Calculated properties

## monoclinic Sr2AgGa [P21/m]
DFT-r2SCAN results
n(Ag 4d) per atom summed over filled states: 9.9
occupied Ag 4d band centre relative to EF: -5.05 eV
n(Ga 4s) per atom summed over filled states: 1.6
occupied Ga 4s band centre relative to EF: -5.86 eV
n(Ga 4p) per atom summed over filled states: 3.3
occupied Ga 4p band centre relative to EF: -1.18 eV

## hexagonal La2Zn6Ge3 [P-62m]
DFT-r2SCAN results
n(Ge 4s) per atom summed over filled states: 1.5
occupied Ge 4s band centre relative to EF: -9.26 eV
n(Ge 4p) per atom summed over filled states: 3.6
occupied Ge 4p band centre relative to EF: -3.24 eV